Computed values

Ti4Ni2As3 in Amm2, orthorhombic was studied in DFT (r2SCAN), where its cell volume V (18 atoms) equals 258.7 Å³ and its volume per atom equals 14.37 Å³.
Within BEEF-vdW, MgZnSiS4 in Imma, orthorhombic is found to have a cell volume V (28 atoms) of 526.0 Å³ and a volume per atom of 18.79 Å³.
Within DFT (PBEsol), HfV3Si8 in Amm2, orthorhombic is found to have a cell volume V (Z = 2) of 327.5 Å³ and a volume per atom of 13.64 Å³.
Mg2ZnO3 in Immm was studied in DFT (PBEsol), where its cell volume V (12 atoms) equals 126.2 Å³ and its volume per atom equals 10.52 Å³.